Task: estimate the a learned potential, on a structure that it relaxed and DFT didn't result for trigonal Sn$_4$Ta$_3$Hf$_6$C$_6$ (P$\bar{3}$m1, no. 164) (partner: Ru(0001), face: (0 0 1)).
Answer: work of adhesion to Ru(0001) from a machine-learning potential (structure relaxed with the potential, not with DFT) 3.64 J m-2